InI2F (space group Immm) by r2SCAN+rVV10 -> hole density of states mass 3.4 m_e, effective density of valence states at 300 K 1.6e+20 per cm³, distance to the next valence band 0.13 eV
Rb$_3$Mn$_2$Br$_7$ (space group I4/mmm) by r2SCAN+U+rVV10 (remark: without LO-TO splitting) -> highest zone-center phonon frequency 191 cm⁻¹
La$_2$PtP (space group R$\bar{3}$m) by r2SCAN+rVV10 -> reflectance (450 nm) 50 %, reflectance (550 nm) 39 %, reflectance (633 nm) 36 %, reflectance (650 nm) 36 %
MgB$_2$GeO$_6$ (space group R$\bar{3}$), at a pressure of 2 GPa by DFT (r2SCAN) -> volume 8.6 Å³ per atom
NbCo (space group Pnma) by r2SCAN+SOC -> orbital moments (spins along b, Co) 0.049 μB, orbital moments (spins along a, Nb) -0.002 μB, orbital moments (spins along a, Co) 0.041 μB
Au$_9$InSn$_2$ (space group P$\bar{1}$) by DFT (r2SCAN) -> formation energy -0.04 eV per atom
VSn$_2$S$_3$Te$_2$Se (space group Cm), using the TaSn$_2$S$_3$Te$_2$Se cell parameters by MS0 (remark: doubtful) -> density of states within about 0.2 eV of the Fermi level 0.345 states/eV per atom
zinc metaarsenite (space group P2$_1$/c), selenium-for-arsenic substitution, Wyckoff position 4e at (0.49, 0.72, 0.91) by hybrid DFT (HSE06) -> transition level above valence band (+1/-1) 2.91 eV, transition level below conduction band (+1/-1) 1.93 eV
Cu$_3$Sn (space group P6$_3$/mmc), manganese-for-copper substitution, doped with 16.7% manganese by DFT-PBEsol -> density of states within about 0.4 eV of the Fermi level 0.438 states/eV per atom, spin polarisation near the Fermi level -25.32 %, net spin moment of the cell 3.571 μB, largest spin moment on one atom 3.351 μB
(100)-oriented Ca$_3$PdZn$_8$ surface (space group C2/m), 4.4 Å slab by DFT-PBEsol -> surface energy 0.94 J/m²
stillwellite-type LaSiBO$_5$ (space group P3$_1$) by DFT (r2SCAN) -> elastic constant (C15) -2.6 GPa
corundum (aluminum oxide), germanium-for-aluminum substitution paired with interstitial oxygen by hybrid DFT (HSE06) (remark: some electrons of Ge_Al(-3) may be the host's own) -> binding energy (positive if they attract) (Fermi level at the conduction band's bottom) -0.55 eV